First-principles data

- rhombohedral ordered CdTe0.8S0.2 [R3m, rhombohedral]: HSE06 calculated energy gap 1.13 eV
- rhombohedral CoPd3S (cobalt palladium sulfide) [R-3c, rhombohedral], double counting: fixed, bands: pbesol, kelvin: 600: PBEsol+DMFT at 600 K with a fixed double counting, paramagnetic PM-state E_gap (DMFT) 0.0 eV, mass enhancement m*/m from DFT+DMFT 2.89, DMFT-calculated electronic heat capacity coefficient per f.u. 32.7 mJ/(mol K²), largest long-lived local moment along one axis in paramagnetic DMFT 1.37 μB, largest equal-time local moment along one axis in DMFT 1.75 μB
- rhombohedral La8Ir3PtAu4 intermetallic [R-3m, rhombohedral]: r2SCAN reflectivity (450 nm) 33 %, reflectivity (550 nm) 53 %, reflectivity (633 nm) 71 %, reflectivity (650 nm) 70 %
- rhombohedral MgZrO3 (magnesium zirconium oxide) [R3c, rhombohedral]: LDA volume per atom 11.1 A^3/atom
- orthorhombic IrGe (iridium germanide) [Pnma, orthorhombic]: r2SCAN+SOC D(E) averaged from about 0.4 eV below to about 0.4 eV above E_F 0.516 states/eV per atom
- monoclinic MgAs2 (magnesium arsenide) [P21/c, monoclinic]: r2SCAN+rVV10 m_e* 0.27 m₀
- 2D heterostructure HfS2/BiI3: HSE06 with r2SCAN's spin-orbit shift calculated E_g(BiI3) 2.16 eV, calculated E_g(HfS2) 2.01 eV
- tetragonal RuYBN [P4/nmm, tetragonal]: r2SCAN intraband plasma frequency 4.87 eV, RMS Fermi velocity 5.96 ×10⁵ m/s, figure of merit ρ_0λ 12.9 ×10⁻¹⁶ Ω m², plasma frequency along the direction where it is lowest 2.24 eV, maximum plasma energy ħω_p 5.76 eV, resistivity scaling figure of merit ρλ for the best axis 9.30 ×10⁻¹⁶ Ω m²
- rhombohedral Sn4Bi intermetallic [R-3m, rhombohedral]: r2SCAN+rVV10 E_f 0.21 eV/atom
- B-type Sc2O3 [C2/m], Sc vacancy, site 4i at 0.19 0 0.14, in the growth that favours it most: r2SCAN with HSE06 band edges (remark: further charges may be stable) E_f(q = +3, E_F = E_VBM) 2.92 eV, E_f(q = +2, E_F = E_VBM) 4.11 eV, E_f(q = +1, E_F = E_VBM) 4.37 eV, E_f(q = 0, E_F = E_VBM) 5.80 eV, E_f(q = -1, E_F = E_VBM) 6.63 eV, E_f(q = -2, E_F = E_VBM) 7.52 eV
- tetragonal MgHg2CdTe4 (magnesium mercury cadmium telluride) [I-42m, tetragonal]: r2SCAN+rVV10 modulus of rigidity (G) 13.2 GPa, E-modulus 35.8 GPa, Poisson's ratio (μ) 0.36, volumetric mass density 6.33 g/cm3, bulk modulus (K) 41.6 GPa, universal elastic anisotropy (A_U) 1.1
- monoclinic Rb3UPu2Se6 (rubidium uranium plutonium selenide) [C2/m, monoclinic]: r2SCAN+rVV10 hole effective mass along a 2.2 m₀, hole effective mass along b 6.5 m₀
- trigonal FeRaAtO6 [P312, trigonal]: r2SCAN+U effective mass of electrons in the (001) plane 0.66 m₀, electron effective mass along [001] 0.98 m₀
- monoclinic YIn2GaN4 (yttrium indium gallium nitride) [Pm, monoclinic]: LDA calculated energy gap 0.64 eV
- triclinic VCuP2S6 [P1, triclinic]: r2SCAN+rVV10 V quadrupolar coupling magnitude 9.39 MHz, highest pure quadrupole resonance frequency of vanadium 1.94 MHz
- hexagonal Zr6RhIn2 intermetallic [P-62m, hexagonal]: r2SCAN bulk modulus B_0 108 GPa
- Ca4PdAu3 [I4/mmm]: r2SCAN intraband plasma frequency 5.92 eV, RMS Fermi velocity 7.16 ×10⁵ m/s, figure of merit ρ_0λ 11.0 ×10⁻¹⁶ Ω m², plasma frequency along the direction where it is lowest 5.91 eV, maximum plasma energy ħω_p 5.95 eV, resistivity scaling figure of merit ρλ for the best axis 10.8 ×10⁻¹⁶ Ω m²
- monoclinic Dy4Ni2InGe4 (dysprosium nickel indium germanide) [C2/m, monoclinic]: r2SCAN mean interband ε″ (800–2500 nm) 25
- monoclinic Ga2Na6As3P [Cm, monoclinic]: PBEsol (remark: doubtful) ε_∞ (isotropic average) 9.029, orientationally averaged refractive index in the long-wavelength limit 3.005
- LaMo2Si2C [P4/mmm], +2.4% uniaxial strain along [110]: PET-OMAD-S (machine-learned potential) strain energy per atom 5.360 meV per atom, tension-positive uniaxial stress 4.562 GPa
- orthorhombic ordered Sn0.5Ge0.5Te [Pnma, orthorhombic]: HSE06 calculated smallest direct gap 0.96 eV, calculated E_gap with SO coupling 0.48 eV, calculated E_g^dir (with SOC) 0.85 eV
- tetragonal SrPt2ZnAl intermetallic [I-4m2, tetragonal]: HSE03 volume per atom 20.0 A^3/atom
- trigonal CaLaIrCu intermetallic [P3m1, trigonal]: PET-OMat-S (machine-learned potential) G_H 23.13 GPa, Hill-averaged Young's modulus 61.67 GPa, single-crystal elastic constant C11 90.23 GPa, single-crystal elastic constant C12 45.58 GPa, single-crystal elastic constant C13 42.68 GPa, single-crystal elastic constant C33 115.2 GPa
- tetragonal NH4CsCl2 [I41/amd, tetragonal]: r2SCAN principal EFG component V_zz at the Cl site 2.17 ×10²¹ V/m², η_Q(Cl) 0.72, Cl quadrupolar coupling magnitude 4.29 MHz, highest pure quadrupole resonance frequency of chlorine 2.33 MHz